First-principles data

A dilute Cu impurity in Hf6CO (space group P-31c, No. 163) was studied in r2SCAN (remark: it replaces O; with a chemical potential of -5.67 eV for the replaced atom), where its heat of solution with respect to the pure elemental solute equals 2.00 eV.
A dilute Pd impurity in NbP (space group I4_1md, No. 109) was studied in r2SCAN (remark: it replaces Nb; with a chemical potential of -2.11 eV for the replaced atom), where its heat of solution with respect to the pure elemental solute equals 0.96 eV.
A dilute Y impurity in InPdCa (space group Pnma, No. 62) was studied in r2SCAN (remark: it replaces Ca; with a chemical potential of -1.05 eV for the replaced atom), where its heat of solution with respect to the pure elemental solute equals -1.36 eV.
Within r2SCAN, a dilute Si impurity in CoMoB (space group Pnma, No. 62) (remark: it replaces B; with a chemical potential of -1.15 eV for the replaced atom) is found to have a heat of solution with respect to the pure elemental solute of -0.59 eV.
A dilute P solute in A15 Mo3Ge (space group Pm-3n) was studied in r2SCAN (remark: it replaces Ge; with a chemical potential of -0.62 eV for the replaced atom), where its heat of solution with respect to the pure elemental solute equals -0.68 eV.
A dilute Al impurity in Ni21Ta2B6 (space group Fm-3m, No. 225) was studied in r2SCAN (remark: it replaces Ta; with a chemical potential of -1.81 eV for the replaced atom), where its heat of solution with respect to the pure elemental solute equals -1.95 eV.
Within r2SCAN, a dilute Pt impurity in rock-salt MnN (space group Fm-3m, No. 225) (remark: it replaces Mn; with a chemical potential of -0.57 eV for the replaced atom) is found to have a heat of solution with respect to the pure elemental solute of 3.44 eV.
Within r2SCAN, a dilute Au impurity in orthorhombic SnAg3 (remark: it replaces Sn; with a chemical potential of 0.0 eV for the replaced atom) is found to have a heat of solution with respect to the pure elemental solute of -0.20 eV.